1. ZrSiO<sub>4</sub> (I4<sub>1</sub>/amd, no. 141), N<sub>O</sub>-La<sub>Zr</sub>: r2SCAN (remark: La_Zr–N_O(+3) may not be converged; the host may rearrange around La_Zr–N_O(+3)) transition level ε(+3/+1) measured from the VBM 0.39 eV